| Crystal | Space group | Functional | Remark | Result |
|---|---|---|---|---|
| β-rhenium(IV) oxide | - | r2SCAN+rVV10 | - | total magnetic moment 0.00 μB/formula unit |
| SrFe2(P2O7)2 | #2 | r2SCAN+U+rVV10 | - | magnetic moment per formula unit 0.00 μB |
| Na2TiGeO5 | Ima2 | r2SCAN meta-GGA | - | total spin moment 0.00 μB per formula unit |
| α-AgCuPO4 | - | r2SCAN meta-GGA | - | total magnetic moment 0.00 μB/formula unit |
| BaTeO2(SO4) | #14 | r2SCAN meta-GGA | - | magnetic moment 0.00 μB/formula unit |
| UPt2Sn | #194 | DFT-LDA | other calculations of this phase find no net moment | magnetic moment 1.09 μB per formula unit |
| MnFeCo3Ni3 | #99 | AM05 | another spin order may be lower | magnetic moment 10.53 μB per formula unit |
| KScO2 | #166 | r2SCAN+rVV10 | - | magnetic moment 0.00 μB per formula unit |